DFT results

- Li5OBr3 (Immm): PBEsol (remark: without LO-TO splitting) highest zone-center phonon frequency 519 cm-1
- ordered NaCl0.5Br0.5 (R-3m), (11-20) surface, d_slab = 4.0 Å: PBE+D4 surface ionization energy 6.31 eV
- Mg5CdAs (P4/mmm): r2SCAN+rVV10 share of sunlight that a flat surface absorbs 34 %, plasmonic quality −ε1/ε2 at 800 nm 0.33
- Cr3Re2 (I4/mmm): PBE formation energy 0.04 eV/atom